Simulation summary

tetragonal Sc2FeRh (P4/mmm, no. 123); r2SCAN with spin–orbit coupling; orbital moments (spins along c, Sc) -0.002 μB; orbital moments (spins along c, Rh) -0.001 μB; orbital moments (spins along a, Sc) -0.002 μB; orbital moments (spins along a, Rh) 0.010 μB